When RuLaSr2O6 in No. 148 is calculated with RPBE (remark: not the ground state), the unit-cell volume (hexagonal axes) is 464.9 Å³, the number of formula units Z is 3 and the volume per atom is 15.50 Å³.

We ran MEAM (force field) on NiCo2Fe3 in No. 65 (remark: doubtful: it relaxed to a cell whose proportions differ from the given one's by over 8%) and found that its unit-cell volume (Z = 2) is 139.4 Å³ and its volume per atom is 11.62 Å³.